First-principles data

Task: estimate the r²SCAN+U result for Rb4Np3O10 (space group I4/mmm, tetragonal).
Answer: mean Bader charge (Rb) 0.85 e, mean Bader charge (Np) 2.72 e and mean Bader charge (O) -1.16 e

Q: What does DFT-r2SCAN give for TiZn2Al (space group P4/mmm, tetragonal)?
A: The mean Bader charge (Ti) is 1.11 e, the mean Bader charge (Zn) is -0.66 e and the mean Bader charge (Al) is 0.21 e.

Q: What does DFT-r2SCAN give for Pd5CuIn2 (space group Pbam, orthorhombic)?
A: The mean Bader charge (Pd) is -0.36 e, the mean Bader charge (Cu) is 0.17 e and the mean Bader charge (In) is 0.82 e.

Q: What does r²SCAN+rVV10 give for K8P2Po (space group Immm)?
A: The mean Bader charge (K) is 0.71 e, the mean Bader charge (P) is -2.08 e and the mean Bader charge (Po) is -1.53 e.

Q: What does DFT-r2SCAN give for Sc4SbAs2Se (space group P2/m, monoclinic)?
A: The mean Bader charge (Sc) is 1.64 e, the mean Bader charge (Sb) is -1.57 e, the mean Bader charge (As) is -1.78 e and the mean Bader charge (Se) is -1.43 e.

Task: estimate the r²SCAN+rVV10 result for Sr2Bi3 (space group Pnna, orthorhombic).
Answer: mean Bader charge (Sr) 1.38 e and mean Bader charge (Bi) -0.92 e

Q: What does r²SCAN+rVV10 give for CdCON2H4Cl2 (space group P-1, triclinic)?
A: The mean Bader charge (Cd) is 1.26 e, the mean Bader charge (C) is 2.04 e, the mean Bader charge (O) is -1.28 e, the mean Bader charge (N) is -1.30 e, the mean Bader charge (H) is 0.47 e and the mean Bader charge (Cl) is -0.65 e.

Task: estimate the r²SCAN+rVV10 result for Rb6MgS4 (space group P63mc, hexagonal).
Answer: mean Bader charge (Rb) 0.77 e, mean Bader charge (Mg) 1.65 e and mean Bader charge (S) -1.58 e

Task: estimate the DFT-r2SCAN result for Ba7Ru4O15Br2 (space group R-3m, rhombohedral).
Answer: mean Bader charge (Ba) 1.60 e, mean Bader charge (Ru) 1.90 e, mean Bader charge (O) -1.15 e and mean Bader charge (Br) -0.82 e

Q: What does DFT-r2SCAN give for Hg3CrO4S2 (space group P21/c)?
A: The mean Bader charge (Hg) is 0.81 e, the mean Bader charge (Cr) is 2.17 e, the mean Bader charge (O) is -0.93 e and the mean Bader charge (S) is -0.43 e.

Q: What does DFT-r2SCAN give for Y2TaMnSi2 (space group P-4m2, tetragonal)?
A: The mean Bader charge (Y) is 1.50 e, the mean Bader charge (Ta) is 0.61 e, the mean Bader charge (Mn) is 0.07 e and the mean Bader charge (Si) is -1.84 e.

Task: estimate the DFT-r2SCAN result for Ba2Pd5Si4 (space group Cmce, orthorhombic).
Answer: mean Bader charge (Ba) 1.30 e, mean Bader charge (Pd) -0.74 e and mean Bader charge (Si) 0.27 e

Q: What does DFT-r2SCAN give for Y2SiB3 (space group Fmmm, orthorhombic)?
A: The mean Bader charge (Y) is 1.56 e, the mean Bader charge (Si) is -0.24 e and the mean Bader charge (B) is -0.96 e.

Task: estimate the r²SCAN+U result for Fr2UF8 (space group I4/mmm, tetragonal).
Answer: mean Bader charge (Fr) 0.97 e, mean Bader charge (U) 3.37 e and mean Bader charge (F) -0.66 e

Task: estimate the DFT-r2SCAN result for FeIr (space group C2/m, monoclinic).
Answer: mean Bader charge (Fe) 0.66 e and mean Bader charge (Ir) -0.66 e

Task: estimate the r²SCAN+rVV10 result for CoSbTe3 (space group Pnma).
Answer: mean Bader charge (Co) 0.21 e, mean Bader charge (Sb) 0.50 e and mean Bader charge (Te) -0.24 e